Calculated properties

r2SCAN + SOC gives holes in AgInTeS (Cc) (remark: The undoped crystal's own electrons and holes change the coefficient by 10 μV/K or more up to 10¹⁹ per cm³ at 900 K, and the second set's often at heavier doping and lower temperature too. Those values, of which some even have their sign reversed, hang on the gap, and on giving electrons and holes the same relaxation time. r2SCAN usually makes a gap too narrow. HSE06 gives these bands a gap of 1.09 eV) a Seebeck coefficient at 300 K (doping 1e+18 per cm³) of 415 μV/K, a Seebeck coefficient at 300 K (doping 1e+19 per cm³) of 235 μV/K, a Seebeck coefficient at 300 K (doping 1e+20 per cm³) of 122 μV/K and a Seebeck coefficient at 300 K (doping 1e+21 per cm³) of 59 μV/K.
DFT (r2SCAN) gives Au4Ga3Sb3 (P3m1) a unscreened plasma energy of free electrons of 5.17 eV, a least unscreened plasma energy over polarisations of 4.90 eV, a lowest plasmon of 13.00 eV, a plasmonic quality −ε1/ε2 at 633 nm of 0.72, a sunlight absorbed by an opaque piece of 25 % and a daylight through a 10 nm film of 16 %.
DD-RSH-CAM predicts that calcite-type ScBO$_{3}$ has a theoretical excess of the least direct gap over the band gap by DD-RSH-CAM of 0.04 eV.
DFT (PBEsol) gives Hg4SnGe3S4 (P3m1) a volume of 22.9 Å³ per atom.
r2SCAN+rVV10 gives Cs2PbGeBr6 (Fm-3m) a highest NQR line (Br) of 90.5 MHz.
DFT (r2SCAN) gives Br1 H1 O1 Sr1 (C2/m) an electron density of states mass of 0.38 m_e, an effective density of conduction states at 300 K of 5.8e+18 per cm³, a distance to the next conduction band of 1.91 eV, a hole mass of 2.6 m_e, a hole density of states mass of 4.2 m_e and an effective density of valence states at 300 K of 2.2e+20 per cm³.
rigid-ion Morse (force field) gives Al1 Li1 O6 Sn2 (R3) a lowest optical phonon at the zone centre (negative if imaginary) of 177.5 cm⁻¹.
r2SCAN with HSE06 band edges predicts that a C-on-Al antisite (C$_{Al}$) in rhombohedral Al$_{4}$C$_{3}$ (6c (0, 0, 0.13)) has a transition level above valence band (+1/0) of 1.93 eV and a transition level below conduction band (+1/0) of 0.23 eV.
DFT (r2SCAN) predicts that Sr2Sb2O2Se3 (C2/m) has an energy above hull of 0.0 meV/atom, a cohesive energy of 4.11 eV/atom, a density of 5.29 g/cm³ and a formation energy with spin-orbit coupling of -1.670 eV/atom.
DFT (r2SCAN) gives SnPbTi2O6 (I4mm) (remark: doubtful) a mean electron effective mass of 1.05 electron masses.
r2SCAN+rVV10 gives Pm$\bar{3}$m CoGa (110)/I4$_{1}$/amd CaCrO$_{4}$ (100) a shortest distance across of 1.87 Å and an interface dipole of -0.31 eV.
r2SCAN+rVV10 gives Bi1 P1 Se2 Y4 (P2/m) a plasma frequency of 3.92 eV, a rms Fermi velocity of 6.28 ×10⁵ m/s, a resistivity times mean free path of 20.9 ×10⁻¹⁶ Ω m², a lowest plasma frequency of 3.28 eV, a highest plasma frequency of 4.31 eV and a resistivity times mean free path along best axis of 17.6 ×10⁻¹⁶ Ω m².
DFT (r2SCAN) predicts that Na3BS3 (C2/c) has an energy above hull of 0.0 meV/atom, a cohesive energy of 3.74 eV/atom and a density of 2.04 g/cm³.
hybrid DFT (HSE06) predicts that Ag2TaNbO6 (R3) has a volume of 12.2 Å³ per atom.
PBEsol + SOC predicts that Si1 Ta2 V3 (P6$_{3}$/mmc) has a plasma energy of 3.4 eV, a root mean square Fermi speed of 0.27 ×10⁶ m/s, a coupling weighted logarithmic mean phonon energy of 20 meV, a coupling weighted root mean square phonon energy of 24 meV, a lambda times mean square phonon energy of 440 meV² and a phonon energy below which half of lambda lies of 23 meV.
hybrid DFT (HSE06) gives Cl5 Fe1 W1 (C2/c) a theoretical layer band gap of 3.03 eV.